- delta-hafnium nitride: PBEsol with spin–orbit coupling high-energy cut-off of the phonon spectrum 67 meV
- stibnite Sb2S3 [Pnma], holes: PBEsol on HSE06 bands with spin–orbit coupling high-energy cut-off of the phonon spectrum 42 meV